We ran DFT (r2SCAN) on BiAlIrO$_{6}$ (space group P-31c) (at a temperature of 600 K) and found that its phonon thermal conductivity along the a axis is 2.5 W m-1 K-1, its b-axis lattice thermal conductivity is 2.5 W m-1 K-1 and its lattice thermal conductivity along the c axis is 2.2 W m-1 K-1. When BaSrMgTe3 (space group Pnma) (at 600 K) is calculated with r2SCAN+rVV10, the phonon thermal conductivity along the a axis is 0.48 W m-1 K-1, the b-axis lattice thermal conductivity is 0.78 W m-1 K-1 and the lattice thermal conductivity along the c axis is 0.46 W m-1 K-1. When SnGeO$_{3}$ (space group R-3) (at a temperature of 600 K) is calculated with r2SCAN+rVV10, the phonon thermal conductivity is 9.2 W m-1 K-1, the monoisotopic lattice thermal conductivity is 9.3 W m-1 K-1, the lattice thermal conductivity at a grain size of 100 nm is 5.0 W m-1 K-1, the phonon thermal diffusivity is 3.5 mm²/s, the ρc_v is 2.61 MJ/(m³ K) and the C$_{v}$-weighted anharmonic phonon linewidth as % of frequency is 2.7. We ran r2SCAN+rVV10 on WOBr$_{4}$ (tungsten(VI) oxytetrabromide) (space group I4) (at a temperature of 300 K) and found that its phonon thermal conductivity is 2.6 W m-1 K-1, its monoisotopic lattice thermal conductivity is 2.6 W m-1 K-1, its lattice thermal conductivity at a grain size of 100 nm is 2.1 W m-1 K-1, its phonon thermal diffusivity is 1.8 mm²/s, its ρc_v is 1.44 MJ/(m³ K) and its C$_{v}$-weighted anharmonic phonon linewidth as % of frequency is 2.1.